face-centered cubic Tl by r2SCAN → ε′(633 nm) -18, imaginary permittivity ε″ at 633 nm 13
ScMoSi [Pnma] by PBEsol with the coupling to phonons → electronic heat capacity coefficient γ<sub>el</sub> 5.45 mJ/(mol K²)
La<sub>6</sub>SnAs<sub>2</sub>Te<sub>3</sub> [C2/m] by r2SCAN+rVV10 → free-carrier plasma frequency 3.16 eV, Fermi velocity v<sub>F</sub> (rms) 5.76 ×10⁵ m/s, λ × ρ<sub>0</sub> 29.3 ×10⁻¹⁶ Ω m², lowest Drude plasma frequency 2.93 eV, maximum plasma frequency 3.28 eV, electrical resistivity times electron mean free path (ρ·λ) for transport along the best axis 27.0 ×10⁻¹⁶ Ω m²
MgNi<sub>6</sub>P<sub>4</sub> [P-6m2] by r2SCAN → density of states at the Fermi level 0.47 per eV per atom
monolayer WSi2N4 on Ti3C2Cl2 by r2SCAN+rVV10 → W<sub>ad</sub> (unrelaxed) 0.292 J m⁻², equilibrium interlayer distance d<sub>eq</sub> 3.26 angstrom, contact work function 4.75 eV, ΔE<sub>vac</sub> on adding the sheet -0.0184 eV
YTa2Al4 [I4/mmm] by r2SCAN with the coupling to phonons → electronic heat capacity coefficient γ<sub>el</sub> (r2SCAN functional) 7.90 mJ/(mol K²)
BaCuCm<sub>2</sub>O<sub>5</sub> [P4/mbm] by r2SCAN+U → zz component of the Ba electric-field-gradient tensor in its principal axis system -7.38 ×10²¹ V/m², η of the EFG at Ba 0.00, Ba quadrupolar coupling constant C<sub>Q</sub> (absolute value) 42.1 MHz, highest-frequency Ba NQR line 21.0 MHz, zz component of the Cu electric-field-gradient tensor in its principal axis system 0.98 ×10²¹ V/m², η of the EFG at Cu 0.54
melt-quenched amorphous 44.9Al<sub>2</sub>O<sub>3</sub>–55.1TiO<sub>2</sub> (mol%) by r2SCAN+rVV10 (remark: a learned potential made the glass; this method failed its lab check; its conductivities tend to be low) → Allen–Feldman κ at 600 K 1.74 W/m-K